DFT results

Task: estimate the PBEsol result for H3 Pd1 Sr1 (Pm-3m).
Answer: electron-phonon resistivity at 300 K along the direction of highest conductivity 4.93 micro-ohm cm, maximum-to-minimum directional resistivity ratio 1.00, Ziman resistivity ρ_e-ph at T = 77 K 0.23 micro-ohm cm, temperature coefficient of resistivity (TCR) due to electron-phonon scattering at 300 K 0.77 % per K, Drude relaxation time at 300 K 31.9 fs and DFT-PBEsol intraband plasma frequency 5.58 eV

Q: What does PBEsol give for H4 Ir1 Ra2 (I4/mmm)?
A: The electron-phonon resistivity at 300 K along the direction of highest conductivity is 11.42 micro-ohm cm, the maximum-to-minimum directional resistivity ratio is 6.63, the Ziman resistivity ρ_e-ph at T = 77 K is 3.28 micro-ohm cm, the temperature coefficient of resistivity (TCR) due to electron-phonon scattering at 300 K is 0.379 % per K, the Drude relaxation time at 300 K is 26.9 fs and the DFT-PBEsol intraband plasma frequency is 3.38 eV.

Q: What does PBEsol give for Nb2BAs (P63/mmc)?
A: The electron-phonon resistivity at 300 K along the direction of highest conductivity is 15.50 micro-ohm cm, the maximum-to-minimum directional resistivity ratio is 2.57, the Ziman resistivity ρ_e-ph at T = 77 K is 2.41 micro-ohm cm, the temperature coefficient of resistivity (TCR) due to electron-phonon scattering at 300 K is 0.43 % per K, the Drude relaxation time at 300 K is 17.1 fs and the DFT-PBEsol intraband plasma frequency is 3.31 eV.

Q: What does r2SCAN give for Ru3B5 (P-6m2)?
A: The electron-phonon resistivity at 300 K along the direction of highest conductivity is 10.81 micro-ohm cm, the maximum-to-minimum directional resistivity ratio is 2.30, the phonon-limited resistivity at 77 K from the Ziman formula (r2SCAN) is 1.06 micro-ohm cm, the phonon-limited temperature coefficient of resistivity α (r2SCAN, 300 K) is 0.439 % per K, the r2SCAN Drude scattering time τ at 300 K is 22.8 fs and the intraband plasma energy at the r2SCAN level is 4.01 eV.

Q: What does PBEsol give for B2 Ir3 Sr1 (P6/mmm)?
A: The electron-phonon resistivity at 300 K along the direction of highest conductivity is 12.33 micro-ohm cm, the maximum-to-minimum directional resistivity ratio is 1.01, the Ziman resistivity ρ_e-ph at T = 77 K is 1.76 micro-ohm cm, the temperature coefficient of resistivity (TCR) due to electron-phonon scattering at 300 K is 0.41 % per K, the Drude relaxation time at 300 K is 24.9 fs and the DFT-PBEsol intraband plasma frequency is 3.98 eV.

Task: estimate the r2SCAN result for Be1 Li2 Pt3 (P-3m1).
Answer: electron-phonon resistivity at 300 K along the direction of highest conductivity 4.71 micro-ohm cm, maximum-to-minimum directional resistivity ratio 5.39, phonon-limited resistivity at 77 K from the Ziman formula (r2SCAN) 1.13 micro-ohm cm, phonon-limited temperature coefficient of resistivity α (r2SCAN, 300 K) 0.366 % per K, r2SCAN Drude scattering time τ at 300 K 17.0 fs and intraband plasma energy at the r2SCAN level 6.67 eV

Q: What does PBEsol give for B2 Ca1 N2 Th1 (Amm2)?
A: The electron-phonon resistivity at 300 K along the direction of highest conductivity is 19.04 micro-ohm cm, the maximum-to-minimum directional resistivity ratio is 4.00, the Ziman resistivity ρ_e-ph at T = 77 K is 2.03 micro-ohm cm, the temperature coefficient of resistivity (TCR) due to electron-phonon scattering at 300 K is 0.48 % per K, the Drude relaxation time at 300 K is 10.1 fs and the DFT-PBEsol intraband plasma frequency is 3.98 eV.

Q: What does PBEsol give for B2 Ga1 Ti3 (R3m)?
A: The electron-phonon resistivity at 300 K along the direction of highest conductivity is 43.55 micro-ohm cm, the maximum-to-minimum directional resistivity ratio is 4.58, the Ziman resistivity ρ_e-ph at T = 77 K is 8.59 micro-ohm cm, the temperature coefficient of resistivity (TCR) due to electron-phonon scattering at 300 K is 0.38 % per K, the Drude relaxation time at 300 K is 8.1 fs and the DFT-PBEsol intraband plasma frequency is 3.21 eV.

Task: estimate the PBEsol result for C2 Sc1 Ta1 (R-3m).
Answer: electron-phonon resistivity at 300 K along the direction of highest conductivity 15.60 micro-ohm cm, maximum-to-minimum directional resistivity ratio 1.05 and ρ(300 K) for 8 nm × 8 nm wire 46.8 micro-ohm cm

Task: estimate the PBEsol result for Ba1 O3 Ta1 (Pm-3m).
Answer: electron-phonon resistivity at 300 K along the direction of highest conductivity 8.67 micro-ohm cm, maximum-to-minimum directional resistivity ratio 1.00 and ρ(300 K) for 8 nm × 8 nm wire 18.5 micro-ohm cm

Task: estimate the PBEsol result for H4 Li4 Pd1 (I4/mmm).
Answer: electron-phonon resistivity at 300 K along the direction of highest conductivity 16.30 micro-ohm cm, maximum-to-minimum directional resistivity ratio 196.59, Ziman resistivity ρ_e-ph at T = 77 K 1.87 micro-ohm cm, temperature coefficient of resistivity (TCR) due to electron-phonon scattering at 300 K 0.565 % per K, Drude relaxation time at 300 K 43.5 fs and DFT-PBEsol intraband plasma frequency 2.15 eV

Task: estimate the PBEsol result for PdCu2Zn (P4/mmm).
Answer: electron-phonon resistivity at 300 K along the direction of highest conductivity 3.31 micro-ohm cm, maximum-to-minimum directional resistivity ratio 2.18, Ziman resistivity ρ_e-ph at T = 77 K 0.67 micro-ohm cm, temperature coefficient of resistivity (TCR) due to electron-phonon scattering at 300 K 0.36 % per K, Drude relaxation time at 300 K 30.6 fs and DFT-PBEsol intraband plasma frequency 6.30 eV

Q: What does PBEsol give for Ca1 Zn1 (Cmcm)?
A: The electron-phonon resistivity at 300 K along the direction of highest conductivity is 12.08 micro-ohm cm, the maximum-to-minimum directional resistivity ratio is 2.67, the Ziman resistivity ρ_e-ph at T = 77 K is 3.60 micro-ohm cm, the temperature coefficient of resistivity (TCR) due to electron-phonon scattering at 300 K is 0.348 % per K, the Drude relaxation time at 300 K is 10.7 fs and the DFT-PBEsol intraband plasma frequency is 4.96 eV.

Task: estimate the r2SCAN result for Ca1 Ni2 P2 (I4/mmm).
Answer: electron-phonon resistivity at 300 K along the direction of highest conductivity 9.62 micro-ohm cm, maximum-to-minimum directional resistivity ratio 1.91, phonon-limited resistivity at 77 K from the Ziman formula (r2SCAN) 1.79 micro-ohm cm, phonon-limited temperature coefficient of resistivity α (r2SCAN, 300 K) 0.383 % per K, r2SCAN Drude scattering time τ at 300 K 15.7 fs and intraband plasma energy at the r2SCAN level 4.70 eV

Q: What does PBEsol give for Na3BaSrN (P3m1)?
A: The electron-phonon resistivity at 300 K along the direction of highest conductivity is 10.20 micro-ohm cm, the maximum-to-minimum directional resistivity ratio is 9.52, the Ziman resistivity ρ_e-ph at T = 77 K is 2.69 micro-ohm cm, the temperature coefficient of resistivity (TCR) due to electron-phonon scattering at 300 K is 0.356 % per K, the Drude relaxation time at 300 K is 24.3 fs and the DFT-PBEsol intraband plasma frequency is 3.72 eV.

Q: What does PBEsol give for KHf3P4 (R-3m)?
A: The electron-phonon resistivity at 300 K along the direction of highest conductivity is 50.97 micro-ohm cm, the maximum-to-minimum directional resistivity ratio is 6.23, the Ziman resistivity ρ_e-ph at T = 77 K is 11.54 micro-ohm cm, the temperature coefficient of resistivity (TCR) due to electron-phonon scattering at 300 K is 0.37 % per K, the Drude relaxation time at 300 K is 9.4 fs and the DFT-PBEsol intraband plasma frequency is 2.71 eV.

Q: What does PBEsol give for Al3 Cu1 Y2 (P3m1)?
A: The electron-phonon resistivity at 300 K along the direction of highest conductivity is 32.43 micro-ohm cm, the maximum-to-minimum directional resistivity ratio is 3.48, the Ziman resistivity ρ_e-ph at T = 77 K is 6.84 micro-ohm cm, the temperature coefficient of resistivity (TCR) due to electron-phonon scattering at 300 K is 0.37 % per K, the Drude relaxation time at 300 K is 14.3 fs and the DFT-PBEsol intraband plasma frequency is 2.84 eV.

Q: What does r2SCAN give for In1 Mg5 (R32)?
A: The electron-phonon resistivity at 300 K along the direction of highest conductivity is 6.73 micro-ohm cm.

Q: What does PBEsol give for LiSrSn2 (Cmcm)?
A: The electron-phonon resistivity at 300 K along the direction of highest conductivity is 23.60 micro-ohm cm, the maximum-to-minimum directional resistivity ratio is 6.99, the Ziman resistivity ρ_e-ph at T = 77 K is 7.18 micro-ohm cm, the temperature coefficient of resistivity (TCR) due to electron-phonon scattering at 300 K is 0.35 % per K, the Drude relaxation time at 300 K is 7.1 fs and the DFT-PBEsol intraband plasma frequency is 4.56 eV.